{"formula": "RbTlCl3", "sg": "Fm-3m", "xc": "r2SCAN+rVV10", "unit-cell volume [Å³]": 1332, "number of atoms in the cell": 40}
{"formula": "hexagonal SnNi3", "xc": "DFT-PBE", "volume of the conventional unit cell (Z = 2) [Å³]": 104.1}
{"formula": "LaNiPH2", "sg": "P63/mmc", "xc": "DFT-r2SCAN", "cell volume [Å³]": 123.6, "number of atoms in the cell": 10}
{"formula": "GaAsO4 (gallium orthoarsenate)", "sg": "P-1, no. 2", "xc": "DFT-r2SCAN", "cell volume [Å³]": 428.0, "number of formula units Z": 6}
{"formula": "Al3Zr5C2", "sg": "Cmcm, no. 63", "xc": "DFT-r2SCAN", "volume of the conventional unit cell [Å³]": 690.8, "number of formula units Z": 4}
{"formula": "GaIn4CuS8", "sg": "F-43m, no. 216", "xc": "DFT-PBE", "conventional cell volume [Å³]": 1225, "number of atoms in the cell": 56}
{"formula": "Ru2RhTa", "sg": "I-4m2, no. 119", "xc": "MS1", "unit cell volume (8 atoms) [Å³]": 115.3}
{"formula": "Ni2CuIn", "sg": "I-4m2", "xc": "DFT (LDA)", "unit cell volume [Å³]": 98.57, "number of atoms in the cell": 8}